DFT results

With r2SCAN, we obtain for Pt$_2$Pd$_3$Mn$_3$ in No. 65 a unit-cell volume (16 atoms) of 237.0 Å³.

With r2SCAN, we obtain for GaYN$_2$ in No. 152 a conventional cell volume of 165.4 Å³ and a number of atoms in the cell of 12.

With HSE12s, we obtain for Rh$_3$Ti$_5$ in No. 229 a unit-cell volume (16 atoms) of 235.3 Å³ and a volume per atom of 14.71 Å³.

Calculations on Co$_6$ZrP$_4$ in No. 187 with PET-OMat-S (machine-learned potential) yield a cell volume V (11 atoms) of 126.5 Å³.

Calculations on ordered Si$_{0.5}$Sn$_{0.5}$ in No. 8 with r2SCAN yield a unit-cell volume (12 atoms) of 322.6 Å³.

Calculations on ordered Cd$_{0.25}$Zn$_{0.75}$S in No. 25 with PET-OMat-S+D3(BJ) (machine-learned potential) yield a unit-cell volume (8 atoms) of 166.0 Å³.

Calculations on C$_7$Si in No. 160 with r2SCANh+SOC yield a volume of the unit cell (hexagonal axes, Z = 3) of 162.2 Å³.

With r2SCAN-L, we obtain for Sc2MoAlGa2 in C2/m a volume of the unit cell (Z = 2) of 210.8 Å³.

With r2SCAN, we obtain for ZrNbTa2Ge2 in P4mm a cell volume V of 107.5 Å³ and a number of atoms in the cell of 6.

Calculations on InTi$_3$N in No. 221 with vdW-DF3-opt1 yield a unit-cell volume (Z = 1) of 71.81 Å³ and a volume per atom of 14.36 Å³.

Calculations on Y$_3$Ca in No. 187 with OFR2 yield a conventional cell volume (4 atoms) of 136.1 Å³.

Calculations on CuCaBaGe in No. 160 with r2SCAN+rVV10 yield a conventional cell volume (hexagonal axes) of 386.1 Å³ and a number of atoms in the cell of 12.

Calculations on AlSF in P21/m with r2SCAN+D3(BJ) yield a volume of the unit cell (Z = 2) of 112.1 Å³.

Calculations on CoY$_6$Br$_{10}$ in No. 2 with r2SCAN+rVV10 yield a conventional cell volume (17 atoms) of 512.5 Å³.

Calculations on TiO$_2$-II with LDA yield a volume of the conventional unit cell (Z = 4) of 119.1 Å³ and a volume per atom of 9.922 Å³.

With PBE, we obtain for NbIrB in Pnma a volume of the unit cell (Z = 4) of 152.2 Å³.